Simulation summary

HSE06@PBE gives CdAl2GeO6 [R3] a calculated Eg of 4.19 eV.